{"compound": "melt-quenched amorphous Mo-N-Zn (24 at.% N and 19 at.% Zn, balance Mo)", "method": "r2SCAN", "remark": "a learned potential made the glass", "harmonic heat capacity (100 K) [J/(g K)]": 0.172, "harmonic heat capacity (150 K) [J/(g K)]": 0.229, "harmonic heat capacity (200 K) [J/(g K)]": 0.264, "harmonic heat capacity (250 K) [J/(g K)]": 0.288, "harmonic heat capacity (300 K) [J/(g K)]": 0.303, "harmonic heat capacity (400 K) [J/(g K)]": 0.322}
{"compound": "SiO2 (silica)", "system": "diffusion of the C_O-V_O complex, α-quartz, q=0, unpaired electrons: 2", "method": "CCSD(T) embedded in RPA+", "remark": "The r2SCAN search in the smaller supercell gave a path whose top lies 0.2 eV above this path's highest saddle in that same cell; this method missed its lab check", "migration barrier (in all three dimensions) [eV]": 4.75}
{"compound": "LiN3·H2O", "space_group": "P63/mcm", "system": "holes", "method": "r²SCAN with spin–orbit coupling", "Seebeck coefficient at 900 K (doping 1e+18 per cm³) [μV/K]": 744, "Seebeck coefficient at 900 K (doping 1e+19 per cm³) [μV/K]": 546, "Seebeck coefficient at 900 K (doping 1e+20 per cm³) [μV/K]": 349, "Seebeck coefficient at 900 K (doping 1e+21 per cm³) [μV/K]": 166}
{"compound": "CuAuS4", "space_group": "P2/c", "method": "HSE06 with spin–orbit coupling", "undoped Seebeck coefficient (best conducting, 600 K) [μV/K]": -51, "undoped Seebeck coefficient (best conducting, 900 K) [μV/K]": 26, "undoped Seebeck coefficient (second, 600 K) [μV/K]": -82, "undoped Seebeck coefficient (second, 900 K) [μV/K]": -65, "undoped Seebeck coefficient (third, 600 K) [μV/K]": 191, "undoped Seebeck coefficient (third, 900 K) [μV/K]": 162}
{"compound": "LaZn2Ga", "space_group": "Amm2", "method": "r2SCAN", "elastic constant (C11) [GPa]": 120, "elastic constant (C12) [GPa]": 55.5, "elastic constant (C13) [GPa]": 20.3, "elastic constant (C22) [GPa]": 130, "elastic constant (C23) [GPa]": 30.4, "elastic constant (C33) [GPa]": 151}
{"compound": "AgTeO", "space_group": "P1", "system": "-3% (001) biaxial strain", "method": "r2SCAN", "lowest optical phonon at the zone centre (negative if imaginary) [cm⁻¹]": 25.36, "mean electronic relative permittivity": 8.573, "long-wavelength refractive index (mean over directions)": 2.928}
{"compound": "K2LiAgSe2", "space_group": "Ibam", "method": "r²SCAN with spin–orbit coupling", "valence spin splitting [meV]": 0.00, "valence spin splitting coefficient α [eV Å]": 0.00, "conduction spin splitting [meV]": 0.00, "conduction spin splitting coefficient α [eV Å]": 0.00}
{"compound": "P-gold(I) bromide", "method": "r²SCAN+rVV10", "mean Bader basin volume (Au) [Å³]": 23.1, "mean Bader basin volume (Br) [Å³]": 31.3}